Simulation summary

AuCu I, ε_[110] = +2%, uniaxial by rVV10+SOC -> lowest zone-centre optic mode frequency (negative when imaginary) 147.5 1/cm
zinc-blende BeS, ε_[110] = +2%, uniaxial by DFT (PBEsol) -> lowest zone-centre optic mode frequency (negative when imaginary) 556.3 1/cm, directionally averaged lattice thermal conductivity κ_L at room temperature 160.3 W/m-K, average κ_L at room temperature (isotopically pure) 174.7 W/m-K
Sn₂Ge₃SSe₄ (R3m) by MACE-MPA-0 (machine-learned potential) -> lowest zone-centre optic mode frequency (negative when imaginary) 33.59 1/cm
RbAgF₂ (R3̄m) by PET-MAD-S 1.6+D3(BJ) (machine-learned potential) -> lowest zone-centre optic mode frequency (negative when imaginary) 74.51 1/cm
V₃HfCN₃ (P4/mmm) by PET-OMat-S (machine-learned potential) -> lowest zone-centre optic mode frequency (negative when imaginary) -195.0 1/cm
CdHe2HfF6 (Fm-3m), on the lattice of CdHe2TiF6 by DFT-LDA -> lowest zone-centre optic mode frequency (negative when imaginary) -126.8 1/cm
Y2PdGa (Amm2) by MACE-MPA-0 (machine-learned potential) -> lowest zone-centre optic mode frequency (negative when imaginary) 91.73 1/cm
Li₄HgSb₂ (R3̄m) by DFT (PBEsol) -> lowest zone-centre optic mode frequency (negative when imaginary) -29.44 1/cm
CsRb₂NbSe₃Te (Cm), ε_[010] = +1%, uniaxial by DFT (PBEsol) -> lowest zone-centre optic mode frequency (negative when imaginary) 31.08 1/cm
wurtzite GaP by DFT (PBEsol) -> lowest zone-centre optic mode frequency (negative when imaginary) 74.16 1/cm, directionally averaged lattice thermal conductivity κ_L at room temperature 108.4 W/m-K, phonon thermal conductivity κ_ph in the plane normal to c at room temperature 110.7 W/m-K, average κ_L at room temperature (isotopically pure) 119.9 W/m-K [measured: GaP (F-43m): thermal conductivity = 110 W/(m K) (300 K); GaP (zincblende, F-43m): thermal conductivity = 80 W/(m K) (300 K)]
BaScSe2 (R-3m) by PET-OMat-S (machine-learned potential) -> lowest zone-centre optic mode frequency (negative when imaginary) 96.18 1/cm
AlP (P42/mnm) by BLYP -> lowest zone-centre optic mode frequency (negative when imaginary) 64.48 1/cm